trigonal Ga1 In2 P3 (space group P3m1)
functional: GFN1-xTB (tight binding)
unit cell volume (6 atoms): 149.2 Å³

cubic Ag32 Sc31 Zr1 (space group Im-3m)
functional: GGA-PBEsol
unit cell volume: 2479 Å³
number of formula units Z: 2

monoclinic As1 Hf2 Mg2 P3 (space group Pm)
functional: GGA-PBEsol
unit cell volume (8 atoms): 149.5 Å³
volume per atom: 18.69 Å³

orthorhombic O3 Sn1 Zr1 (space group Pca21)
functional: r2SCAN+rVV10
unit cell volume: 302.2 Å³
number of formula units Z: 4

tetragonal Au3 Ca1 Ge1 (space group P4/nmm)
functional: r²SCAN
unit cell volume: 208.9 Å³
number of atoms in the cell: 10
volume per atom: 20.89 Å³

Ca2SiSe4 (space group Cmmm)
functional: GGA-PBEsol
unit cell volume: 371.8 Å³
number of atoms in the cell: 14

rhombohedral Ca2 F1 P1 (space group R-3m)
functional: r²SCAN
unit cell volume (hexagonal axes, 12 atoms): 250.1 Å³

tetragonal germania
functional: PET-OMAD-S (machine-learned potential)
unit cell volume: 56.52 Å³
number of atoms in the cell: 6
volume per atom: 9.420 Å³

orthorhombic Al1 F5 K1 Rb1 (space group Pmmm)
functional: TM
unit cell volume (8 atoms): 132.8 Å³

tetragonal Ca1 Nb1 Ru3 Ta1 (space group I4/mmm)
functional: HSE
unit cell volume: 410.5 Å³
number of atoms in the cell: 24

monoclinic Pt7 Ti3 (space group C2/m)
functional: r²SCAN
unit cell volume: 303.2 Å³
number of formula units Z: 2

KMgHF2 (space group P-3m1)
functional: r2SCAN+rVV10
unit cell volume (Z = 3): 187.2 Å³